First-principles data

| compound | space group | case | experiment | theory | result |
|---|---|---|---|---|---|
| V2RhAl2 | I4/mmm | - | - | r2SCAN meta-GGA | r.m.s. velocity on the Fermi surface 3.99 10⁵ m/s; ω_p,max/ω_p,min 1.73 |
| rhombohedral NiClI | R3m, no. 160 | 2D sheet, 3-layer | - | PBE+D3(BJ) | cleavage energy 0.33 J/m^2 |
| trigonal GeSbI2 | P-3m1, no. 164 | - | - | r²SCAN+rVV10 | E_form -0.21 eV/atom |
| tetragonal BeInAlTe4 | I-4, no. 82 | - | - | HSE06 hybrid DFT | calculated direct gap E_g^dir 2.25 eV |
| LiBC | P63/mmc | - | - | r²SCAN+rVV10 | net magnetic moment μ 0.00 μB per atom |
| monoclinic Rb2TlSn3F9 | Pm, no. 6 | - | - | r2SCAN meta-GGA | volume per atom 21.8 Å³ per atom |
| trigonal SnSi2C3 | P3m1, no. 156 | - | - | DFT (PBE) | ε_s 11.6 |
| tetragonal InPaO4 | I41/a, no. 88 | - | - | r2SCAN meta-GGA | net magnetic moment μ 0.00 μB per atom |
| CoGeO3(OH) | Pm | no spin | - | r2SCAN meta-GGA | B_0 203 GPa |
| B1 lead(II) selenide | - | uniaxial [001] strain of +1.5% | unstrained PbSe (Fm-3m): hole mass 0.34 m_e (weighted average) | WC | harmonic mean of the directional hole effective masses 0.116 m₀; strain energy 2.646 meV per atom; uniaxial stress (tension positive) 1.919 GPa |
| BaGa2GeSe6 | P1 | - | - | DFT (PBEsol) | volume per atom 26.1 Å³ per atom |
| monoclinic Pd(BF4)F3 | P2/c, no. 13 | - | - | r2SCAN meta-GGA | ρ_calc 3.29 g/cm³; E_compound − E_competing phases 99 meV per atom; crystal binding energy relative to isolated atoms 3.82 eV/atom |
| rhombohedral antimony(III) sulfide (Sb2S3) | R-3m, no. 166 | 2D sheet, 3-layer | - | PBE+D3(BJ) | cleavage energy 0.36 J/m^2 |
| tetragonal CaRh2P2 | I4/mmm, no. 139 | - | - | DFT (PBEsol) | elastic constant C33 260.1 GPa; elastic constant C44 79.87 GPa; Poisson's ratio (Voigt–Reuss–Hill average) 0.275; polycrystalline P-wave velocity 6.210 km/s; isotropic aggregate V_S 3.460 km/s; Debye characteristic temperature from elastic data 462.0 K |
| monoclinic ScOBr·H2O | P21/m, no. 11 | - | - | r²SCAN+rVV10 | ρ_calc 3.20 g/cm³; E_compound − E_competing phases 33 meV per atom; crystal binding energy relative to isolated atoms 4.74 eV/atom |
| RbNaIn2Te4 | I422 | - | - | r²SCAN+rVV10 | volume per atom 33.6 Å³ per atom |